Calculated properties

Task: estimate the r²SCAN result for LaPS in Pnma.
Answer: volume of the conventional unit cell 558.8 Å³, number of atoms in the cell 24 and volume per atom 23.28 Å³

Task: estimate the GGA-PBE result for Ga2NP in R3m.
Answer: unit cell volume (hexagonal axes, 12 atoms) 194.0 Å³ and volume per atom 16.16 Å³

Q: What does GGA-PBEsol give for SnGeSi$_{4}$N$_{8}$ in Pm?
A: The volume of the conventional unit cell (14 atoms) is 163.7 Å³.

Task: estimate the GGA-PBE result for Sm$_{2}$Co$_{14}$Ga$_{3}$B$_{2}$ in C2/m.
Answer: cell volume (Z = 2) 530.5 Å³

Q: What does r²SCAN give for CoPt$_{6}$ in P-3m1?
A: The conventional cell volume (14 atoms) is 207.5 Å³ and the volume per atom is 14.82 Å³.

Q: What does r2SCAN+rVV10 give for SrLaBi in I4/mmm?
A: The unit cell volume is 433.1 Å³ and the number of atoms in the cell is 12.

Q: What does r²SCAN give for BaIrRhP$_{2}$ in I-4m2?
A: The cell volume V (10 atoms) is 198.8 Å³.

Task: estimate the MACE-MPA-0+D3(BJ) (machine-learned potential) result for Sc$_{3}$AlN$_{4}$ in Cmmm.
Answer: unit cell volume 168.2 Å³ and number of formula units Z 2

Task: estimate the r2SCAN+rVV10 result for RbAuBi in Imma.
Answer: unit-cell volume 413.8 Å³, number of formula units Z 4 and volume per atom 34.48 Å³

Task: estimate the r²SCAN result for BaAlSiH in P3m1.
Answer: volume of the unit cell (Z = 1) 84.88 Å³

Task: estimate the LDA result for CdI2-type MgCl$_{2}$.
Answer: unit cell volume (3 atoms) 62.47 Å³

Task: estimate the PBEsol+D3 result for KTlO$_{2}$ in Fd-3m.
Answer: conventional cell volume (Z = 8) 901.0 Å³

Task: estimate the MACE-MPA-0 (machine-learned potential) result for ScGaO$_{3}$ in R3c.
Answer: conventional cell volume (hexagonal axes, 30 atoms) 328.6 Å³ and volume per atom 10.95 Å³

Task: estimate the LDA result for CdAsP in I2$_{1}$2$_{1}$2$_{1}$.
Answer: unit cell volume 266.7 Å³ and number of formula units Z 4

Task: estimate the GGA-PBEsol result for ZrPdAl in P6$_{3}$/mmc.
Answer: unit cell volume (6 atoms) 103.9 Å³

Q: What does GGA-PBEsol give for La$_{3}$Pt$_{3}$InGaSn in Pm?
A: The volume of the conventional unit cell is 201.7 Å³, the number of atoms in the cell is 9 and the volume per atom is 22.41 Å³.

Task: estimate the SevenNet-0 (machine-learned potential) result for MgLiCuSnSTe$_{3}$ in P1.
Answer: cell volume (Z = 1) 231.8 Å³

Task: estimate the GGA-PBEsol result for Cu$_{2}$CdPbS$_{2}$Se$_{2}$ in C2.
Answer: volume of the conventional unit cell 369.5 Å³ and number of atoms in the cell 16

Task: estimate the r2SCAN+D3(BJ) result for Ga6Te2Se3S in P3m1.
Answer: unit cell volume 309.5 Å³, number of formula units Z 1 and volume per atom 25.79 Å³

Task: estimate the RPBE result for InF3 in R-3c.
Answer: unit-cell volume (hexagonal axes, Z = 6) 421.9 Å³

Q: What does r2SCAN+D4 give for ZrTeSe in P3m1?
A: The unit cell volume (3 atoms) is 86.67 Å³ and the volume per atom is 28.89 Å³.

Q: What does r²SCAN give for V$_{6}$PtIn in Pm-3?
A: The unit cell volume is 116.7 Å³ and the number of atoms in the cell is 8.

Q: What does GGA-PBEsol give for In3TeSeS in P3m1?
A: The unit cell volume is 151.3 Å³, the number of atoms in the cell is 6 and the volume per atom is 25.22 Å³.

Q: What does r²SCAN give for In$_{2}$Ga$_{2}$NSb$_{3}$ in R-3m?
A: The cell volume (hexagonal axes, 24 atoms) is 520.8 Å³ and the volume per atom is 21.70 Å³.